At the r2SCAN level, PdAu14As [#38] shows an Au–Au nearest-neighbor distance of 2.84 Å and a shortest Pd–As bond length of 2.86 Å. At the a learned potential, in random cells that it relaxed and DFT didn't level, AlGe2Bi [#122] (pair: Al Ge) shows an ordering energy ΔE_ord from a machine-learned interatomic potential, in cells optimised with that potential and not with DFT of 13 meV/atom. According to r²SCAN+rVV10 with HSE06 band edges, P-3m1 SnS2(0001) on P63/mmc BaAgSb(0001) has a valence band offset ΔEv (positive if lower in BaAgSb) of -2.47 eV and a conduction band offset ΔEc (positive if lower in BaAgSb) of -0.539 eV. According to r²SCAN+rVV10 with HSE06 band edges, the TiN (001)–MgTiO3 (10−14) interface has an electron injection barrier of 0.76 eV.